Computed values

Formula & Symmetry & Case & Method & Remark & Result \\
\hline
monoclinic Mn$_2$Fe(PO$_4$)$_3$ & C2/c, no. 15 & at a temperature of 300 K & r²SCAN+U & - & lattice thermal conductivity 1.6 W/m·K; lattice thermal conductivity κ$_{pure}$ of isotopically pure material 1.6 W/m·K; lattice thermal conductivity κ$_L$ for 100 nm grains 1.5 W/m·K; thermal diffusivity of the lattice 0.69 mm²/s; volumetric heat capacity at constant volume 2.31 MJ/(m³ K) \\
w-AlN & - & cerium atom occupying an aluminum lattice site ($\mathrm{Ce_{Al}}$) & DD-RSH-CAM & - & zero-phonon energy for electron capture at a centre of charge +1 3.33 eV; E$_{rel}$ (e⁻ capture at q = +1) 0.86 eV; mean energy of the phonons coupled to electron capture by a center of charge +1 91 meV; HR factor S, lower limit (e⁻ capture, charge state +1) 9.4; classical barrier for nonradiative electron capture in the +1 charge state 1.78 eV; luminescence peak if a centre of charge +1 captures an electron radiatively 2.47 eV \\
orthorhombic Sr$_2$Si & - & at a temperature of 600 K & DFT-r2SCAN & - & wavenumber below which modes carry 50% of the heat in a polycrystal with 100 nm grains 46 cm-1; wavenumber below which modes carry 90% of the heat in a polycrystal with 100 nm grains 128 cm-1 \\
hexagonal InZr$_4$N$_3$ & P6$_3$/mmc, no. 194 & - & r²SCAN with the coupling to phonons & - & r2SCAN electronic specific heat coefficient γ, including any spin-orbit correction 6.82 mJ/(mol K²) \\
6H-BaRuO$_3$ & P6$_3$/mmc, no. 194 & titanium atom occupying a ruthenium lattice site ($\mathrm{Ti_{Ru}}$) (site 2 of 2), 1 in every 6 substituted & MACE-MPA-0 (machine-learned potential) & - & energy of substitution -6.72 eV \\
NpRh2Ge2 & I4/mmm & - & DFT-r2SCAN & - & average Bader charge of Np 1.53 e; average Bader charge of Rh -0.63 e; average Bader charge of Ge -0.14 e \\
tetragonal Y$_2$RhPd & P4/mmm, no. 123 & - & DFT-r2SCAN & - & unscreened plasma frequency 5.57 eV; r.m.s. Fermi speed 6.27 ×10⁵ m/s; figure of merit ρ$_{0λ}$ 11.1 ×10⁻¹⁶ Ω m²; lowest Drude plasma frequency 5.43 eV; maximum plasma energy ħω_p 5.84 eV; best-axis ρλ 10.8 ×10⁻¹⁶ Ω m² \\
rhombohedral K$_2$BaCr$_2$O$_8$ & R$\bar{3}$m, no. 166 & holes & r²SCAN + spin-orbit coupling & - & peak relaxation-time-normalized power factor at room temperature 7.9 ×10¹⁰ W/(m K² s); peak relaxation-time-normalized power factor at 600 K 16 ×10¹⁰ W/(m K² s); peak relaxation-time-normalized power factor at 900 K 18 ×10¹⁰ W/(m K² s) \\
triclinic Tl$_2$RuBr$_2$F$_4$ & P$\bar{1}$, no. 2 & - & DFT-r2SCAN & - & Ru–F nearest-neighbor distance 1.89 Å; Ru–Br nearest-neighbor distance 2.50 Å; Tl–F nearest-neighbor distance 2.66 Å \\
ZrTi2Ni9 & R-3m & - & DFT-r2SCAN & - & directionally averaged linear thermal expansion coefficient α$_L$ at 100 K 5.5 ppm/°C; directionally averaged linear thermal expansion coefficient α$_L$ at 200 K 9.0 ppm/°C; directionally averaged linear thermal expansion coefficient α$_L$ at room temperature 10.0 ppm/°C; directionally averaged linear thermal expansion coefficient α$_L$ at 400 K 10.4 ppm/°C; directionally averaged linear thermal expansion coefficient α$_L$ at 500 K 10.6 ppm/°C; directionally averaged linear thermal expansion coefficient α$_L$ at 700 K 10.8 ppm/°C \\
MnIr$_{0.75}$Pd$_{0.25}$ & P4/mmm, no. 123 & random solid solution & DFT-r2SCAN & - & ΔH$_{mix}$ 40.5 meV atom⁻¹; interaction parameter Ω 0.432 eV per shared site; net spin magnetic moment per atom 0.00 μB per atom; density ρ 13.52 g/cm3; deviation from Vegard's law, (V − V$_{Vegard}$)/V$_{Vegard}$ 0.2 % \\
tetragonal KNaGdTaO$_5$ & P4/nmm, no. 129 & - & DFT-r2SCAN & - & opposite-spin valence band edge below the VBM 0.57 eV; spin splitting between the conduction band edges 0.18 eV \\
In4C6Te5 & R3m & - & DFT-HSE06 & - & calculated E$_g$^dir 0.09 eV \\
hexagonal ThMgZn$_4$ & P6/mmm, no. 191 & - & DFT-r2SCAN & - & PDOS(E$_F$) of thorium 6d orbitals per eV per atom of Th 1.14; PDOS(E$_F$) of thorium 5f orbitals per eV per atom of Th 0.25; PDOS(E$_F$) of zinc 3d orbitals per eV per atom of Zn 0.008 \\
LiMn2Fe3O8 & P43212 & - & r²SCAN+U & - & density ρ 4.72 g/cm3; ΔE vs. competing phases 12 meV atom⁻¹ \\
orthorhombic-I HfO$_2$ & - & vacancy on the hafnium sublattice ($\mathrm{V_{Hf}}$) & r²SCAN with HSE06 band edges & - & emission linewidth at room temperature for electron capture by the -3 charge state 0.74 eV \\
TaCr2 & Fd-3m & - & DFT-r2SCAN & - & density of states at the Fermi level 0.82 per eV per atom \\
monoclinic SrYF$_5$ & C2/c, no. 15 & oxygen atom occupying a fluorine lattice site ($\mathrm{O_{F}}$), crystallographic site 4e, x/a = 0, y/b = 0.88, z/c = 0.25 & r²SCAN with HSE06 band edges & - & trap depth E$_c$ − E$_t$ (3+/2+) 8.77 eV; trap level E$_t$ − E$_v$ (2+/+) 0.82 eV; trap depth E$_c$ − E$_t$ (2+/+) 8.66 eV; trap level E$_t$ − E$_v$ (+/0) 1.99 eV; trap depth E$_c$ − E$_t$ (+/0) 7.49 eV \\
tetragonal FeAlGe(001) surface & P4/nmm, no. 129 & 5.5 Å thick & DFT-HSE06 & - & calculated bandgap 0.00 eV \\
orthorhombic CoUSe$_3$ & Pnma, no. 62 & - & DFT-r2SCAN & - & average Bader charge of Co 0.60 e; average Bader charge of U 1.97 e; average Bader charge of Se -0.86 e \\
BaAg2SiSe2S2 & C2 & - & r²SCAN+rVV10 and r²SCAN & signs depend on the cell's orientation & piezoelectric matrix element e$_{14}$ (stress-charge form) -0.04 C/m2; piezoelectric matrix element e$_{16}$ (stress-charge form) 0.03 C/m2; piezoelectric matrix element e$_{21}$ (stress-charge form) 0.09 C/m2; piezoelectric matrix element e$_{22}$ (stress-charge form) 0.00 C/m2; piezoelectric matrix element e$_{23}$ (stress-charge form) -0.17 C/m2; piezoelectric matrix element e$_{25}$ (stress-charge form) -0.13 C/m2 \\
La$_2$Zr$_2$O$_7$(110) (Fd$\bar{3}$m) with a La$_3$TaO$_7$(001) (Cmcm) overlayer & - & - & r²SCAN+rVV10 & - & work of separation (WoS) 1.73 J/m²; shortest interfacial contact distance 1.94 Å \\
TaWRh6 & P4/mmm & - & DFT-r2SCAN & - & N(E$_F$) including spin-orbit coupling 0.54 per eV per atom; cohesive energy per atom with spin-orbit coupling (SOC) 6.28 eV atom⁻¹ \\
zircon-type CaCrO$_4$(101) surface & - & outermost layer O, subsurface Cr, O and 2 O, from the bulk band edges & DFT-r2SCAN & - & E$_{vac}$ − E$_{VBM}$ 9.17 eV \\